DFT results

Calculations on the In 3d core level of wolframite InTaO4 [P2/c] (reference: indium, in space group 139) with DFT-r2SCAN yield a binding energy EB (E_VBM = 0) of 442.37 eV, a core-level shift of -1.53 eV, an initial-state shift of -3.22 eV and a final-state contribution to the CLS of 1.69 eV.

Calculations on the Te 3d5/2 core level of SnGeTe2 [Pm] with DFT-HSE06 yield a binding energy EB (E_VBM = 0) of 569.86 eV.

With DFT-HSE06, we obtain for the B 1s core level of BN [Fmm2] a binding energy EB (E_VBM = 0) of 187.92 eV.